Simulation summary

compound; space group; functional; bulk modulus B [GPa]
orthorhombic Mg5MnV2O8; I2_12_12_1; r2SCAN+U; 170